Compound  Space group  Theory  Distance to the convex hull [meV/atom]  Cohesive energy [eV per atom]  Density of states at the Fermi energy [per eV per atom]  γ_bare [mJ/(mol K²)]  Crystallographic density D_x [g/cc]
Ba5Se4Br  Immm  r²SCAN+rVV10  9  4.65  0.26  6.1  5.03